r²SCAN predicts that N3 Na3 Tc1 (space group P2_1/c, no. 14) has a hole effective mass along a* of 2.8 mₑ, a hole effective mass along the c axis of 4.2 mₑ and a b-axis hole effective mass of 12 mₑ.
HSE03 gives Ge2 Hf2 Nb1 Ta1 (100) (space group Immm, no. 71) (5.7-Å-thick slab) a work function of 4.0 eV.
r²SCAN gives ordered Mg0.25Zn0.75Se (space group P-43m, no. 215) a 11 component of the elastic stiffness tensor in Voigt notation of 81.8 GPa, a 12 component of the elastic stiffness tensor in Voigt notation of 50.2 GPa and a 44 component of the elastic stiffness tensor in Voigt notation of 35.4 GPa.
r²SCAN predicts that As4 Ba2 Hf1 Rh2 Ti1 (space group C222, no. 21) (with the lattice vectors of Ba2HfTiRh2P4) has a lowest zone-center optical phonon frequency (negative if imaginary) of 76.32 cm^-1.
r²SCAN predicts that Ni8 Sn1 Y3 (space group R3m, no. 160) has a number of electrons in occupied 5p states per Sn atom of 2.9 and an occupied Sn 5p band centre relative to E_F of -3.81 eV.
r²SCAN with HSE06 band edges predicts that a Li-for-Ca substitution in anhydrite (anhydrous calcium sulfate) (space group Cmcm, no. 63) (remark: further charges may be stable) has an emission FWHM at 300 K for electron capture in charge state 0 of 0.83 eV.
r²SCAN predicts that Au1 Ba1 Ga11 (space group C2/m, no. 12) has a number of electrons in occupied 4p states per Ga atom of 2.0 and an occupied Ga 4p band centre relative to E_F of -4.08 eV.
r²SCAN predicts that CeCo4B4-type YRh4B4 (001) (remark: on (001), nearest to Rh and Y) has an E_ads(dissociated CH4, adjacent fragments, r2SCAN) of 0.38 eV.
r²SCAN gives Ag1 Cr1 F4 O1 (space group P4/n, no. 85) a mean atomic volume of 15 Å^3/atom.
r²SCAN+rVV10 gives La1 Pu1 Rb2 Se4 (space group P2/m, no. 10) an effective density of states for holes at T = 300 K of 2.5e+20 cm^-3, a separation of the two highest valence bands in the VBM spin channel of 0.00 eV and an E_VBM − E_VBM(opposite spin) of 1.14 eV.
TPSS predicts that ZnAlPSe (space group R3m) has a directional harmonic mean hole mass ⟨1/m_h*⟩⁻¹ of 0.321 mₑ.
r²SCAN predicts that a self-trapped electron in tetragonal strontium zirconium trioxide (remark: The perfect crystal gains by a distortion that a defect or a carrier set off in another calculation, so it is probably unstable at 0 K, and these numbers are for the undistorted form; no self-trapped carrier was found) has a polaron binding energy of 0.00 eV.
HSE gives Ba1 Dy2 O5 Pd1 (101) (space group P4/mbm, no. 127) (Dy-terminated, with 2 O beneath, from the bulk band edges) (remark: 4f levels left out) a valence band maximum below the vacuum level of 4.9 eV.
HSE gives As1 Cd2 Sb3 Sn2 (space group C2, no. 5) a ΔE_f of -0.1 eV atom⁻¹.
r²SCAN with spin–orbit coupling predicts that electrons in As2 K2 Si1 (space group Ibam, no. 72) has a 300 K Seebeck coefficient when doped to 1e+18 carriers per cubic centimeter of -545 μV K⁻¹, a 300 K Seebeck coefficient when doped to 1e+19 carriers per cubic centimeter of -348 μV K⁻¹, a 300 K Seebeck coefficient when doped to 1e+20 carriers per cubic centimeter of -165 μV K⁻¹ and a 300 K Seebeck coefficient when doped to 1e+21 carriers per cubic centimeter of -57 μV K⁻¹.
r²SCAN+U gives Ni1 O4 U1 (space group Imma, no. 74) a bulk modulus K of 121 GPa.